First-principles data

At the r2SCAN level, Bi3ScMo2O12 (C2/c) shows a unit cell volume (72 atoms) of 1017 Å³.